Simulation summary

Crystal	Space group	Case	Theory	Remark	Result
GdVO3	Pc	-	DFT-HSE06	-	calculated energy band gap 2.0 eV
Zr6SnTe	Pm-3	-	DFT-r2SCAN	-	imaginary part of the dielectric constant due to interband transitions at 0.5 eV 87; imaginary part of the dielectric constant due to interband transitions at 0.75 eV 50; imaginary part of the dielectric constant due to interband transitions at 1 eV 34; imaginary part of the dielectric constant due to interband transitions at 1.25 eV 30; imaginary part of the dielectric constant due to interband transitions at 1.5 eV 20; imaginary part of the dielectric constant due to interband transitions at 2 eV 21
Ba4Mn3ScO12	R-3m	-	r2SCAN+U	-	d ln M/d ln V 0.50; K 124 GPa
Ti2Se	Pnma	at 600 K	DFT-r2SCAN	metallic, and in good metals electrons carry most of the heat; the lattice part leaves out scattering by electrons, so may be too high	lattice contribution to the thermal conductivity parallel to a 3.0 W/mK; b-axis lattice thermal conductivity 5.5 W/mK; κ_lat (c axis) 3.7 W/mK
Sc2BiTe	Pbcm	-	r2SCAN+rVV10	-	spectral reflectance R(λ) at 450 nm 36 %; spectral reflectance R(λ) at 550 nm 39 %; spectral reflectance R(λ) at 633 nm 37 %; spectral reflectance R(λ) at 650 nm 37 %
WFeRhPt	I-4m2	-	DFT-r2SCAN	-	E_form -0.2 eV/atom
Y10In3As3	P-62m	-	DFT-r2SCAN	-	plasma energy 1.20 eV; rms electron group velocity at EF 2.11 ×10⁵ m/s; product of electrical resistivity ρ and carrier mean free path λ 81.0 ×10⁻¹⁶ Ω m²; plasma frequency along the direction where it is lowest 1.05 eV; maximum plasma frequency 1.27 eV; figure of merit ρλ along the optimal transport axis 78.9 ×10⁻¹⁶ Ω m²
CuBe4CoO6	R-3m	-	r2SCAN+U	-	four-phonon contribution to the total scattering rate of heat-carrying phonons at 300 K (BTE, r2SCAN+U) 4.7 %
monoclinic HfO2	-	W_Hf–v_Hf center	DFT-HSE06	the host may rearrange around W_Hf–v_Hf(+1); W_Hf–v_Hf can rearrange into a lower defect; the host may rearrange around v_Hf(-1)	binding energy of the complex for W_Hf^{••} + v_Hf′ -> (W_Hf–v_Hf)^{•} (> 0 is attractive) 0.93 eV
InSbS	C2/m	n-type carriers	r2SCAN + SOC	-	thermoelectric power at 300 K and a carrier density of 1e+18 cm⁻³ -353 uV/K; thermoelectric power at 300 K and a carrier density of 1e+19 cm⁻³ -170 uV/K; thermoelectric power at 300 K and a carrier density of 1e+20 cm⁻³ -52 uV/K; thermoelectric power at 300 K and a carrier density of 1e+21 cm⁻³ -43 uV/K
V5Mo2	C2/m	-	DFT-r2SCAN	-	imaginary part of the dielectric constant due to interband transitions at 3 eV 22; imaginary part of the dielectric constant due to interband transitions at 5 eV 12
La5Bi4Sb	I4/m	-	r2SCAN+rVV10	-	solar absorptance at zero transmittance 60 %; visible transmittance T_vis at a film thickness of 10 nm 36 %; energy width ΔE of the hyperbolic window 0.00 eV; interband ε2 averaged over 800–2500 nm 11
K2YHfS4	P2/m	-	DFT-r2SCAN	-	volume-normalised absorption cross-section of a small spherical particle in water over 400–700 nm 2.5 μm²/μm³; volume-normalised absorption cross-section of a small spherical particle in water over 700–1350 nm 16 μm²/μm³
ordered W0.5Mo0.5 (1 0 0) surface	P4/nmm	11.1 Å film	DFT (LDA)	-	vacuum work function 5.1 eV
amorphous Hf0.54Zr0.33Al0.13O1.935	-	-	r2SCAN+rVV10	a learned potential made the glass	mass per unit volume 7.55 g/cm3
MnPd2Te3	P2_1/m	-	r2SCAN+rVV10	-	number of 5p electrons per tellurium atom in filled states 4.3; DOS-weighted average of E − EF over occupied Te 5p states -3.23 eV
hexagonal Y2O2S	P-3m1	-	strained cells' levels (r2SCAN, without spin-orbit coupling)	-	hole deformation potential 4.0 eV
MnHgF2	C2/m	-	PBEsol+DMFT	-	largest long-lived d-shell local moment in the paramagnetic state 4.923 Bohr magnetons; largest instantaneous d-electron local moment 4.931 Bohr magnetons
MgCd2Zn2O5	R3m	-2% biaxial strain in the (10-10) plane	DFT-HSE06	without LO-TO splitting	maximum zone-center phonon frequency (no LO-TO splitting) 649 cm-1
CuNi5S8	F-43m	-	DFT-r2SCAN	-	EFG tensor eigenvalue Vzz for Cu 0.00 ×10²¹ V/m²
KSi2P3	C2/c	Si_i defect	r2SCAN with HSE06 band edges	-	ZPL (h⁺ capture at q = +1) 1.12 eV; relaxation energy E_rel (hole capture, initial charge +1) 0.35 eV; ⟨ħω⟩ (h⁺ capture, initial q = +1) 29 meV; Huang–Rhys factor S (lower bound, hole capture, q = +1) 12.2; classical barrier height Eb for nonradiative h⁺ capture at q = +1 0.42 eV; emission peak energy for radiative hole capture in charge state +1 0.77 eV
V3PN (1 1 0) surface	Cmcm	8.8 Å film	HISS	doubtful: it includes the strain energy of another functional's geometry	surface formation energy 2.3 J m-2
CaZnSn (0001) surface	P6_3/mmc	outermost layer Ca, subsurface ZnSn and, on the other side, outermost layer ZnSn, subsurface Ca	DFT-r2SCAN	-	average surface energy 1.07 J m-2; tensile surface stress averaged over both faces and all in-plane directions -0.5 N/m
CaMn4O6	P2_1	-	r2SCAN+U	-	B/G 2.12; speed of longitudinal sound waves 6.77 km/s; S-wave velocity VS 3.65 km/s; average acoustic velocity 4.07 km/s; Debye temp. 542 K; κL,min 1.6 W/mK
Cd0.8125Zn0.1875Se–Zn0.375Cd0.25Mg0.375Se0.9375Te0.0625 heterointerface (substrate: InP(001))	-	-	HSE06 + SOC	-	conduction band offset ΔEc (positive if lower in Cd0.8125Zn0.1875Se) 0.625 eV; valence band offset ΔEv (positive if lower in Zn0.375Cd0.25Mg0.375Se0.9375Te0.0625) 0.149 eV; calculated bandgap of Cd0.8125Zn0.1875Se 1.46 eV; calculated bandgap of Zn0.375Cd0.25Mg0.375Se0.9375Te0.0625 2.23 eV
TiSn2O4	P4_2/mbc	-	DFT-r2SCAN	-	magnetization M 0.0 Bohr magnetons per atom
orthorhombic LiGaS2	-	n-type carriers	r2SCAN + SOC	-	thermoelectric power at 300 K and a carrier density of 1e+18 cm⁻³ -389 uV/K; thermoelectric power at 300 K and a carrier density of 1e+19 cm⁻³ -205 uV/K; thermoelectric power at 300 K and a carrier density of 1e+20 cm⁻³ -126 uV/K; thermoelectric power at 300 K and a carrier density of 1e+21 cm⁻³ -81 uV/K
AgCrZrS4	Imma	-	DFT-r2SCAN	-	B/G 3.01; speed of longitudinal sound waves 5.12 km/s; S-wave velocity VS 2.46 km/s; average acoustic velocity 2.76 km/s; Debye temp. 300 K; κL,min 0.74 W/mK
orthorhombic OsB2	-	-	DFT-r2SCAN	-	first-neighbor distance r(B–B) 1.82 Å; Os–B nearest-neighbor distance 2.17 Å
Pt3Cu4 (1 0 0) surface	C2/m	15.6 Å film	DFT-HSE06	-	calculated energy band gap 0.0 eV
LiTl2ScF6	Fm-3m	-	DFT-r2SCAN	-	energy above hull (E_hull) 0.0 meV/atom; cohesive energy Ec 4.63 eV/atom; theoretical density 6.59 g/cm3; formation energy with SOC -3.086 eV/atom
TaIr3	P6_3/mmc	-	DFT-r2SCAN	-	ρ × λ (worst axis) 15.9 ×10⁻¹⁶ Ω m²